Within r2SCAN+rVV10, amorphous Ti14.2Bi11.1Nb8.4O66.2 (remark: a learned potential made the glass; this method failed its lab check; its conductivities tend to be low) is found to have a harmonic Allen-Feldman heat conductivity at 300 K of 0.789 W/m-K and a thermal diffusivity α at 300 K of 0.337 mm²/s.
NaAg2CrBr6 (space group R3) was studied in r2SCAN+U+rVV10 shifted to the HSE06 gap, where its calculated onset–gap separation (E_onset − E_gap) equals 0.02 eV, its direct absorption onset at α = 10 μm⁻¹ equals 2.55 eV, its direct optical absorption coefficient α at λ = 589 nm equals 0.00 per μm and its ideal solar conversion efficiency of a 0.5 micron thick PV cell without phonon-assisted absorption equals 15.7 %.
SrGe2Se3 (space group P-3m1) was studied in PET-OMat-S (machine-learned potential) (remark: without LO-TO splitting), where its highest phonon wavenumber at q = 0 (without LO–TO splitting) equals 180 cm-1.
The (110) surface of GeTe2 (germanium ditelluride) (space group C2/c, #15) (outermost layer Te, subsurface Te and 2 Ge) was studied in r2SCAN+rVV10, where its direction-averaged surface stress (tensile positive) equals -0.2 N/m.